Computed values

Task: estimate the r2SCAN result for SrNi₃Ge₂ (P6₃/mmc, hexagonal).
Answer: ω_p 4.9 eV, v_F,rms 0.59 ×10⁶ m/s, Allen–Dynes logarithmically averaged phonon energy 13 meV, α²F(ω)/ω-weighted RMS phonon energy 17 meV, Eliashberg function moment 2∫ω α²F(ω) dω 71 meV² and phonon energy at which the cumulative electron-phonon coupling λ(ω) reaches half its total 13 meV